Computed values

r2SCAN+U predicts that LiSr2NiO4 (I4/mmm) has a mass per unit volume of 4.81 g cm⁻³ and an energy above the lowest-energy combination of other phases of 52 meV per atom.

GGA-PBEsol gives HfWTiC3 (P3m1) a lowest ω_opt(Γ) (< 0 if imaginary) of 95.60 cm⁻¹, a basal-plane resistivity due to electron-phonon scattering at 300 K of 75.22 μΩ-cm, a ρ_ph(300 K) along c of 60.13 μΩ-cm, a dimensionless electron–phonon coupling λ_el-ph of 1.443 and an electron mean free path (EMFP) at 300 K of 3.488 nm.

r²SCAN predicts that HfFe4Sn (F-43m) has a mass per unit volume of 9.80 g cm⁻³, an energy above the lowest-energy combination of other phases of 14 meV per atom, an energy of cohesion of 4.83 eV/atom and a D(E_F) of 1.14 per eV per atom.

GGA-PBE predicts that LiGaGe (P63mc) has a net magnetic moment μ of 0.00 Bohr magnetons per atom.